{"compound": "Nb4Al3", "space_group": "I4/mmm", "system": "-1.5% biaxial strain in the (001) plane", "method": "r2SCAN", "D(E) averaged from about 0.2 eV below to about 0.2 eV above EF [states/eV per atom]": 0.833, "strain energy Es [meV per atom]": 6.837, "direction-averaged in-plane stress σip (positive for tension) [GPa]": -4.016}
{"compound": "Sn₃Nb₁₂Ta", "space_group": "Pmmm", "method": "r2SCAN", "Vzz(Ta) [×10²¹ V/m²]": -3.92, "Ta-site field-gradient asymmetry parameter": 0.32, "magnitude of e²qQ/h at the Ta site [MHz]": 300, "highest nuclear quadrupole resonance frequency of tantalum [MHz]": 63.6}
{"compound": "GdNaFr₂F₆", "space_group": "Fm3̄m", "method": "r2SCAN", "ΔHf [eV/atom]": -3.5}
{"compound": "BiMgO₅P", "space_group": "P2₁/c", "system": "at a temperature of 600 K", "method": "r2SCAN", "lattice thermal conductivity κL in the a direction [W/(m·K)]": 1.6, "lattice thermal conductivity κl in the b direction [W/(m·K)]": 1.6, "κ_lat (c axis) [W/(m·K)]": 1.6}
{"compound": "RhCa₂SbO₆", "space_group": "P2₁/c", "method": "r2SCAN", "lattice vibrational free energy at 50 K [meV per atom]": 65, "lattice vibrational free energy at 100 K [meV per atom]": 64, "lattice vibrational free energy at 200 K [meV per atom]": 56, "lattice vibrational free energy at 298 K [meV per atom]": 41, "lattice vibrational free energy at 600 K [meV per atom]": -43, "lattice vibrational free energy at 1000 K [meV per atom]": -210}
{"compound": "Al₅As₄Sb", "space_group": "R3m", "system": "constrained to the Ga₅As₄Sb lattice", "method": "PBEsol", "wavenumber of the lowest-lying optical phonon at the Brillouin zone centre (negative if imaginary) [cm-1]": 42.02}
{"compound": "CuAg₂Mo₂", "space_group": "I4mm", "system": "under an applied pressure of 12 GPa", "method": "r2SCAN", "wavenumber of the lowest-lying optical phonon at the Brillouin zone centre (negative if imaginary) [cm-1]": 90.26}
{"compound": "TaTe3", "space_group": "Cmcm", "method": "PBEsol + spin-orbit coupling", "superconducting pairing gap [meV]": 0.026, "London magnetic penetration depth [nm]": 80, "coherence length [nm]": 2500, "Sommerfeld constant γ including the electron-phonon factor (1 + λ) [mJ/(K² mol of formula units)]": 5.7, "electronic density of states N(EF) for both spin directions [per eV per atom]": 0.43, "plasma frequency [eV]": 2.9}
{"compound": "TiRb₃Br₆", "space_group": "P2₁/c", "method": "r2SCAN+U+rVV10", "Ti local moment [μB]": 0.89}
{"compound": "Sn₄Pd₄Y₃", "space_group": "Immm", "method": "r2SCAN", "ΔHf [eV/atom]": -0.9}
{"compound": "Ru₃Ta₂Zr", "space_group": "P4/mmm", "method": "r2SCAN", "Zr 4d PDOS at EF (states/eV/Zr atom)": 1.15, "Ta 5d PDOS at EF (states/eV/Ta atom)": 0.50, "Ru 4d PDOS at EF (states/eV/Ru atom)": 0.43}
{"compound": "K₂GeAs₂", "space_group": "Ibam", "method": "r2SCAN+rVV10", "VB1–VB2 splitting [eV]": 0.41}
{"compound": "FeNb₂Ge₂", "space_group": "C2/m", "method": "r2SCAN", "first-neighbor distance r(Fe–Ge) [Å]": 2.28, "first-neighbor distance r(Nb–Ge) [Å]": 2.66}
{"compound": "AuAg₆Ge", "space_group": "Amm2", "method": "r2SCAN", "Ag 4d PDOS at EF (states/eV/Ag atom)": 0.045, "Au 5d PDOS at EF (states/eV/Au atom)": 0.089, "Ge 4s PDOS at EF (states/eV/Ge atom)": 0.081, "Ge 4p PDOS at EF (states/eV/Ge atom)": 0.54}
{"compound": "Hf₂LiK₃S₆", "space_group": "C2/m", "method": "r2SCAN", "effective mass of holes in the a direction [m_e]": 0.71, "mh* (∥ b) [m_e]": 0.75, "effective hole mass along the ab-plane normal [m_e]": 5.7}
{"compound": "hydrogen chloride", "space_group": "Pnma", "method": "HSE06+D3", "calculated energy gap [eV]": 7.3}
{"compound": "Y₄BCl₅", "space_group": "C2/m", "method": "r2SCAN+rVV10", "density ρ [g/cm3]": 3.75, "signed distance to the hull of all other phases (positive above) [meV per atom]": 10, "cohesive energy [eV/atom]": 5.03, "Fermi-level density of states [per eV per atom]": 0.35}
{"compound": "AuScO₂", "space_group": "P6₃/mmc", "system": "biaxially strained by -0.5% in the (0001) plane", "method": "PBEsol", "mh* (harmonic average over directions) [m_e]": 0.589, "strain energy Es [meV per atom]": 0.534, "direction-averaged in-plane stress σip (positive for tension) [GPa]": -1.091}
{"compound": "SrLaCuTeSe2", "space_group": "Cmcm", "method": "r2SCAN+rVV10", "energy above the convex hull [meV per atom]": 55, "cohesive energy [eV/atom]": 4.73, "density ρ [g/cm3]": 5.54, "formation enthalpy with spin-orbit coupling [eV/atom]": -1.687}
{"compound": "NpCaCl₆", "space_group": "R3̄", "method": "r2SCAN+rVV10 shifted to the HSE06 gap", "n(E ⊥ c) at 589 nm": 1.81, "refractive index n in the crystallographic c direction at λ = 589 nm": 1.82}
{"compound": "amorphous Al61Hf39 oxide", "method": "r2SCAN+rVV10", "remark": "a learned potential made the glass; this method failed its lab check; its conductivities tend to be low", "Allen–Feldman thermal conductivity κAF at T = 100 K [W/(m·K)]": 0.385, "Allen–Feldman thermal conductivity κAF at T = 150 K [W/(m·K)]": 0.588, "Allen–Feldman thermal conductivity κAF at T = 200 K [W/(m·K)]": 0.750, "Allen–Feldman thermal conductivity κAF at T = 250 K [W/(m·K)]": 0.873, "Allen–Feldman thermal conductivity κAF at T = 400 K [W/(m·K)]": 1.08, "Allen–Feldman thermal conductivity κAF at T = 500 K [W/(m·K)]": 1.15}
{"compound": "TlKH₂Cl₄", "space_group": "I422", "method": "r2SCAN", "Bader partial charge averaged over K sites [e]": 0.88, "Bader partial charge averaged over Tl sites [e]": 0.76, "Bader partial charge averaged over H sites [e]": 0.42, "Bader partial charge averaged over Cl sites [e]": -0.62}
{"compound": "NaK₂PO₄", "space_group": "I4̄", "method": "r2SCAN", "ΔHf [eV/atom]": -2.4}
{"compound": "TbCoO3", "space_group": "Pnma", "method": "r2SCAN+U", "Bader partial charge averaged over Tb sites [e]": 2.20, "Bader partial charge averaged over Co sites [e]": 1.50, "Bader partial charge averaged over O sites [e]": -1.23}